Calculated properties

formula; space group; method; result
CHf3Mo3N5; #156; GGA-PBE; "unit cell volume 132.6 Å³; number of atoms in the cell 12"
Mo3Ta; #221; r2SCAN meta-GGA; "volume of the unit cell 66.37 Å³; number of atoms in the cell 4"
AgCuN4Pa2; #187; HSE06 hybrid DFT; "cell volume V 131.4 Å³; number of formula units Z 1"
Cd2MgSn; #123; DFT-LDA; cell volume (Z = 1) 85.10 Å³
B4Tb; #127; AM05; "cell volume 199.4 Å³; number of atoms in the cell 20"
LaTeY; #139; GGA-PBE; volume of the conventional unit cell (12 atoms) 350.6 Å³
AuBi2; #205; r2SCAN meta-GGA; "cell volume V 339.5 Å³; number of atoms in the cell 12"
AuBa3; #63; GGA-PBEsol; unit cell volume (Z = 4) 712.6 Å³
BrCaCl2In; #63; r²SCAN+rVV10; volume of the conventional unit cell (Z = 4) 576.2 Å³
AlCo7RuTa3; #156; GGA-PBEsol; unit cell volume (Z = 1) 148.3 Å³
AlGaIn2O6; #6; MACE-MPA-0 (machine-learned potential); volume of the unit cell (10 atoms) 116.0 Å³
As4GaGe3; #212; r²SCAN+rVV10; "unit cell volume 1562 Å³; number of formula units Z 8"
Bi3Pa5; #193; r²SCAN+rVV10; cell volume (16 atoms) 447.2 Å³
BeIr2Lu2; #71; GGA-PBEsol; "unit cell volume 173.9 Å³; number of atoms in the cell 10"
GeMgSr; #62; GGA-PBEsol; unit cell volume (Z = 4) 301.5 Å³
Fe3SiZr2; #194; GGA-PBE; "cell volume V 172.9 Å³; number of formula units Z 2"